Simulation summary

Compound, Symmetry, Method, Remark, Result
MnTe2, Pa-3, LAK, other calculations of this phase find no net moment, total spin moment 5.00 μB/formula unit
Cr3P3N8, R-3m, DFT-PBE, -, total magnetic moment per formula unit 0.00 μB
MnCoFe2, P4/mmm, DFT-PBEsol, other calculations of this phase find no net moment, total spin moment 7.39 μB/formula unit
LuBiMg2O6, P-1, DFT-r2SCAN, -, net moment 0.00 μB/formula unit
RuSr2O5, P21/c, DFT-r2SCAN, -, magnetic moment 0.00 μB per formula unit
VCaO2, C2/m, TASK, -, magnetic moment 0.00 μB per formula unit
Cu4Ti3Mg, R-3m, AM05, another spin order may be lower, total moment μ_tot 1.75 μB per formula unit
Ca3In2Si3O12, Ia-3d, r²SCANh, -, net moment 0.00 μB/formula unit
Co2VSc2, C2/c, DFT-r2SCAN, -, total spin moment per formula unit 0.03 μB
BaGe2, Pnma, DFT-PBEsol, -, magnetic moment 0.00 μB per formula unit
Gd2Mg2CuAg3, Pn-3m, DFT-PBE, -, total spin moment per formula unit 14.92 μB
VMg3O4, Cmmm, DFT-HSE06, not the ground state, net moment 3.00 μB/formula unit